{"compound": "rhombohedral Zr15WO9N16", "space_group": "R3, rhombohedral", "method": "PBEsol", "theoretical Eg^dir [eV]": 1.89}
{"compound": "Rb2GdYTe4", "space_group": "P-3m1", "method": "HSE06", "theoretical Eg^dir [eV]": 2.01, "theoretical band-gap energy (incl. SOC) [eV]": 1.74}
{"compound": "Ba3Ti3O6(BO3)2", "space_group": "P-62m", "method": "HSE06", "theoretical Eg^dir [eV]": 4.15, "theoretical band-gap energy (incl. SOC) [eV]": 3.72}
{"compound": "tetragonal BaO3", "space_group": "P-42_1m, tetragonal", "method": "HSE06", "theoretical Eg^dir [eV]": 4.26, "theoretical band-gap energy (incl. SOC) [eV]": 4.25, "calculated density [g/cm3]": 5.268, "formation energy ΔEcp relative to the most competing phases [meV per atom]": 151}